Computed values

formula & symmetry & system & theory & remark & result \\
\hline
C$_{30}$H$_{26}$Cu$_3$N$_4$O$_{10}$ & No. 2 & - & r2SCAN+rVV10 & - & shear modulus 4.2 GPa; modulus of elasticity 11.2 GPa; transverse contraction ratio 0.34; volumetric mass density 1.90 g/cm3; modulus of hydrostatic compression 9.8 GPa; universal anisotropy index A^U 5.0 \\
FePS & No. 14 & - & evGW@r2SCAN & - & calculated minimum direct band gap 1.056 eV \\
W$_8$Pt & No. 139 & - & BLYP & doubtful: it includes the strain energy of another functional's geometry & ΔE$_f$ 0.1 eV atom⁻¹ \\
Co2CuAl2 & I4/mmm & (110) surface, 8.0 Å film & DFT-r2SCAN & - & net magnetic moment μ 0.6 Bohr magnetons per atom \\
amorphous silicon yttrium boron oxynitride (Si$_{0.58}$Y$_{0.28}$B$_{0.14}$O$_{0.751}$N$_{0.693}$) & - & - & r2SCAN+rVV10 & a learned potential made the glass & optical relative permittivity ε$_{opt}$ 3.59; zero-frequency dielectric constant 10.6 \\
KCe(NH$_2$)$_4$ & No. 15 & - & DFT-r2SCAN & - & DOS effective mass m$_d$* of the conduction band 0.45 mₑ; effective DOS N$_c$ (T = 300 K) 7.6e+18 cm⁻³; E(next same-spin CB) − E(lowest CB) 0.44 eV; spin splitting between the conduction band edges 0.02 eV; m$_{dh}$* 18 mₑ; valence-band effective DOS at 300 K 1.9e+21 cm⁻³ \\
Ge$_4$SeTe$_3$ & No. 8 & [010]–[001] shear strain: +5.4% & DFT-PBEsol & - & energy difference ΔE with respect to the unstrained lattice 13.60 meV/atom; τ$_{shear}$ 3.242 GPa \\
a-Hf$_{0.54}$Sr$_{0.46}$O$_{1.54}$ & - & - & r2SCAN+rVV10 & a learned potential made the glass & harmonic vibrational heat capacity per unit mass at 500 K 0.359 kJ/(kg K); harmonic vibrational heat capacity per unit mass at 600 K 0.369 kJ/(kg K) \\
TiWN$_3$ & No. 63 & spin-restricted & DFT-r2SCAN & - & ΔE$_f$ -0.9 eV atom⁻¹ \\
MoRh$_5$Pt$_2$ & No. 55 & - & DFT-r2SCAN & - & hyperbolic window width 0.00 eV; average imaginary part of the interband relative permittivity (800–2500 nm) 106 \\
MgCd$_3$Hf$_4$Bi$_4$ & No. 38 & - & DFT-r2SCAN & - & density of states within about 0.4 eV of the Fermi energy 0.444 states/eV per atom; mixing energy relative to MgHfBi and CdHfBi in the I4/mmm structure 2.623 meV/atom \\
YZn$_3$N$_3$ & No. 194 & Li$_{Zn}$ defect, 4f site (1/3, 2/3, 0.63), chemical potentials fixed by the decomposition products & r2SCAN with HSE06 band edges & - & formation energy (E$_F$ = E$_g$/2) 0.31 eV \\
K$_4$Na$_3$AgO$_4$ & No. 121 & - & DFT-PBEsol & doubtful & harmonic mean of the directional hole effective masses 2.668 mₑ \\
lanthanum sulfate & No. 167 & - & DFT-r2SCAN & - & m$_h$* (ab plane) 10 mₑ; hole effective mass along [001] 8.5 mₑ \\
(10-11) hexagonal elpasolite Cs$_2$NaAlF$_6$ surface & - & terminated by 0.5 F (out of 3 F) over F, from the bulk band edges & DFT-r2SCAN & - & surface ionization potential 7.7 eV \\
(11-20) NiCu$_5$ surface & No. 164 & thickness t = 5.0 Å & HSE12s & - & calculated energy gap 0.0 eV \\
amorphous Ge36Si27Te37 & - & - & r2SCAN+rVV10 & a learned potential made the glass & gravimetric density 4.765 g/cm3; modulus of elasticity 42.836 GPa; average coordination number 3.250; average bond length 2.530 angstrom; formation energy relative to the pure elements 0.099 eV atom⁻¹ \\
SbI$_3$Br$_2$Cl$_6$ & No. 2 & at 6 GPa & r2SCAN+D3(BJ) & - & cell length a 6.610 angstrom; cell length b 6.486 angstrom; unit cell dimension c 7.303 angstrom; volumetric mass density 4.774 g/cm3; average nearest-neighbor distance ⟨d$_{NN}$⟩ 2.450 angstrom; shortest center-to-vertex distance in the Br coordination polyhedron 2.478 angstrom \\
Ti$_4$Ag$_3$Au$_5$ & No. 107 & - & MS0 & - & calculated energy gap 0.0 eV \\
IrIn$_4$S$_2$ & No. 12 & - & r2SCAN+rVV10 & - & N(E$_F$) 0.15 per eV per atom \\
SrCaAu$_2$Ga$_2$ & No. 164 & uniaxial [0001] strain of -3%, laterally clamped & DFT-r2SCAN & doubtful: the k-mesh, or the interpolation on it, may be too coarse & density of states within about 0.2 eV of the Fermi energy 0.517 states/eV per atom \\
Zr$_2$TiIn$_3$ & No. 65 & - & DFT-r2SCAN & - & compression modulus 97 GPa \\
VMn$_{11}$Ga$_2$Al$_2$ & No. 166 & - & DFT-r2SCAN & - & ΔE$_f$ -0.2 eV atom⁻¹ \\
CuAlOS & No. 129 & - & DFT-r2SCAN & - & compression modulus 129 GPa \\